Computed values

[DFT (r2SCAN)] monoclinic Nb₂Cr₄Al₃C₃ in C2/c, #15: Nb 4d partial density of states at the Fermi level per eV per Nb atom = 0.36, Cr 3d partial density of states at the Fermi level per eV per Cr atom = 0.60, Al 3p partial density of states at the Fermi level per eV per Al atom = 0.059, C 2p partial density of states at the Fermi level per eV per C atom = 0.036
[DFT (r2SCAN)] LaVN3 in P1: ΔE(VB1–VB2) = 0.62 eV
[optB86b-vdW] LaSbTe in P21/m: atomic volume = 31 Å^3/atom
[r2SCAN+rVV10] PuNBr in P4/nmm: electron effective mass m* = 3.50 m₀
[hybrid DFT (HSE06)] monoclinic Na₂VS₂F in C2/m, #12, under 16 GPa pressure (remark: doubtful: it relaxed to a cell whose proportions differ from the given one's by over 8%): atomic volume = 14 Å^3/atom
[DFT (r2SCAN)] Ta5Cr2 in C2/m: density = 14.79 g/cm^3, average nearest-neighbor distance ⟨dNN⟩ = 2.652 angstrom, lattice constant a = 10.17 angstrom, cell length b = 3.149 angstrom, lattice constant c = 7.174 angstrom, conventional-cell β = 99.69 degrees
[DFT (r2SCAN)] cubic ReNiSn in P-43m, #215: net magnetization = 0.3 μB/atom
[DFT (r2SCAN)] hexagonal Gd₃WO₆Cl₃ in P6₃/m, #176: root-mean-square displacement of Gd along one axis at 298 K = 0.077 angstrom, root-mean-square displacement of W along one axis at 298 K = 0.058 angstrom, root-mean-square displacement of O along one axis at 298 K = 0.081 angstrom, root-mean-square displacement of Cl along one axis at 298 K = 0.090 angstrom
[hybrid DFT (HSE06)] Ba6Ni5O15 in R32, +1% biaxial strain in the (10-10) plane: maximum site-projected spin moment = 1.701 Bohr magnetons
[r2SCAN+rVV10] Pm-3n V3Sb(110) on F-43m CdS(110) (remark: this method failed a lab check: work of separation): work of separation = 3.00 J/m^2
[RPA+ on HSE06's orbitals] bulk 2H-WS₂, Auᵢ migration, +1 charge state (remark: r2SCAN's barrier changed by -0.10 eV from the smaller supercell to the larger, so it may not be converged in the cell's size; The program warned of gap_may_close; this method missed its lab check): migration barrier in the (0 0 1) plane = 0.26 eV
[DFT (r2SCAN)] orthorhombic Mg₃Pt₂Ge₂ in Pbcm, #57: average volume of magnesium atoms by Bader partitioning = 6.2 Å³, average volume of platinum atoms by Bader partitioning = 29.5 Å³, average volume of germanium atoms by Bader partitioning = 23.5 Å³
[hybrid DFT (HSE06)] trigonal InGeS₃ in P-31m, #162, substitutional nitrogen impurity at the sulfur site (N(S)): trap level Et − Ev (+1/0) = 0.76 eV, trap depth Ec − Et (+1/0) = 1.15 eV, trap level Et − Ev (0/−1) = 0.95 eV, trap depth Ec − Et (0/−1) = 0.96 eV
[hybrid DFT (HSE06)] Fe4Ti2O9 in Cc: theoretical minimum direct band gap = 1.14 eV
[hybrid DFT (HSE06)] Tl2InPaCl8 in P2/m: theoretical band-gap energy = 2.0 eV
[PBE0] monoclinic Cd₂Sn₃O₈ in C2/m, #12: theoretical direct band gap = 3.572 eV
[PET-OMAD-S (machine-learned potential)] orthorhombic Ca₂SnTe₃ in Immm, #71: lowest optical phonon frequency at Γ (imaginary shown as negative) = 46.39 cm⁻¹
[DFT (r2SCAN)] Nb2In in I4/mmm: formation energy from the elements = -0.1 eV per atom
[DFT (r2SCAN)] trigonal LiPdGa in P-3m1, #164: atomic volume = 14 Å^3/atom
[DFT (r2SCAN)] orthorhombic LiCu₂F₅ in Cmcm, #63: formation energy from the elements = -2.1 eV per atom
[r2SCAN+rVV10] orthorhombic PaBrCl₄ in Pnnm, #58: hole eff. mass (c direction) = 3.4 m₀, mh* along a = 5.9 m₀, mh* along b = 8.4 m₀
[DFT (r2SCAN)] MoMnFeZn in F-43m (remark: doubtful): net magnetization = 1.3 μB/atom
[HSEsol] monoclinic GdNbO₄: net magnetization = 1.2 μB/atom
[hybrid DFT (HSE06)] triclinic C₃₀H₃₆Cl₄Mn₂N₆ in P-1, #2: theoretical minimum direct band gap = 3.68 eV
[DFT (r2SCAN)] PtTeSe in P3m1: phonon-induced electrical resistivity parallel to the basal plane at 300 K = 49.70 μΩ-cm, phonon-limited resistivity along the c axis at 300 K = 50.34 μΩ-cm, λep = 0.314, 300 K electron mean free path = 9.063 nm
[mTASK] Sc2Zr2O7 in C2/m, (110) surface, 5.3 Å film: surface electron affinity (EA) = 1.0 eV
[DFT (r2SCAN)] Ba3Ag4In4 in C2/m: average volume of barium atoms by Bader partitioning = 29.9 Å³, average volume of silver atoms by Bader partitioning = 28.8 Å³, average volume of indium atoms by Bader partitioning = 32.1 Å³
[HLE16] tetragonal Ca₃BiClBr₂ in P4/mmm, #123: hole conductivity effective mass (directional harmonic mean) = 0.445 m₀
[DFT (r2SCAN)] ZrNi2Ir in Pmmn, 193Ir Mössbauer spectrum: Ir Mössbauer isomer shift with respect to iridium metal = 1.35 mm/s
[r2SCAN+rVV10 with HSE06 band edges] Fd-3m CoAl2O4(110) on F-43m GaAs(110): ΔEv (CoAl₂O₄ relative to GaAs) = -2.22 eV, ΔEc (CoAl₂O₄ relative to GaAs) = 1.56 eV
[DFT (r2SCAN)] As in place of Si at the interface of Er3Si5(11-21) on Si(001), 1.69×10¹⁴ per cm² (remark: a lone dopant may differ; an idealized interface; this method failed its lab check): segregation energy from bulk Si = -1.34 eV, dopant energy at the interface relative to that in bulk Er₃Si₅ = -0.51 eV, partition energy in Er₃Si₅ relative to Si = -0.82 eV, change in electron barrier height upon doping = -0.04 eV
[DFT (r2SCAN)] Bi2MnScO6 in C2/c: density = 7.83 g/cm^3, ΔE vs. competing phases = 42 meV/atom, cohesive energy per atom = 4.99 eV per atom